Calculated properties

AlFeMn₆Si₂ (I4/m, #87) by r2SCAN → unit cell volume (Z = 4) 486.8 Å³
ordered Cd₀.₈Mg₀.₂S (I-4m2, #119) by HSE06 → conventional cell volume 498.0 Å³, number of atoms in the cell 20
Rb2AgYF6 (Fm-3m) by HSE06 → cell volume (40 atoms) 774.9 Å³
CoHf₂N₂ (I4/mmm, #139) by MACE-MPA-0 (machine-learned potential) → unit cell volume 116.5 Å³, number of formula units Z 2, volume per atom 11.65 Å³
SnThSb (P4/nmm, #129) by r2SCAN+rVV10 → cell volume 175.3 Å³, number of atoms in the cell 6
Na2Pd3O4 (Immm) by r2SCAN+D3(BJ) → conventional cell volume (Z = 2) 215.4 Å³
MoCa₃N₄ (Pmn2₁, #31) by HSE06 → conventional cell volume (Z = 2) 261.8 Å³, volume per atom 16.36 Å³
Tl₂Pt (I4/mcm, #140) by PBEsol → cell volume V (Z = 4) 261.7 Å³
CaZnIn (C2/m) by PBEsol → unit cell volume 276.0 Å³, number of atoms in the cell 12
LaCsS₂ (R-3m, #166) by PET-OMat-S (machine-learned potential) → unit cell volume (hexagonal axes) 397.0 Å³, number of atoms in the cell 12, volume per atom 33.08 Å³
SnGe₃Cl₈ (P1, #1) by r2SCAN+rVV10 → unit cell volume 385.9 Å³, number of formula units Z 1
V₃TiO (P4/nmm, #129) by r2SCAN → conventional cell volume 238.0 Å³, number of formula units Z 4